DFT results

| Formula | Space group | Case | Method | Remark | Result |
|---|---|---|---|---|---|
| RaTe | Fm-3m, cubic | - | DFT-PBEsol | - | formation energy -1.65 eV/atom |
| ScPtNiZn | I-4m2, tetragonal | - | DFT-PBEsol | - | volume 14.3 Å³/atom |
| Y2Au2Si3 | Cmcm, orthorhombic | - | DFT-r2SCAN | - | states at the Fermi level 0.26 per eV per atom |
| B4C | Cm, monoclinic | hydrogen on the carbon site, site 2a at 0.57 0 0.92 | DD-RSH-CAM | - | transition level above valence band (+1/0) 0.55 eV; transition level below conduction band (+1/0) 3.48 eV; transition level above valence band (0/-1) 1.13 eV; transition level below conduction band (0/-1) 2.89 eV |
| Nb3Au(100) on Mg(10-10) | - | - | r²SCAN+rVV10 | - | work of separation 2.72 J/m²; shortest distance across 2.53 Å; contact potential 0.945 eV |
| ordered YPt2In0.5Ga0.5 (10-10) | P-3m1, trigonal | 7.7 Å film | r²SCAN+D3(BJ) | - | work function 3.82 eV |
| Ti2Cu3/c-BN(110) Schottky contact | - | - | DFT-r2SCAN | - | interface energy 2.35 J/m² |
| Fm-3m NbN(100) on Amm2 KNbO3(010) | - | - | r²SCAN+rVV10 | this method failed a lab check: work of separation | work of separation 1.40 J/m² |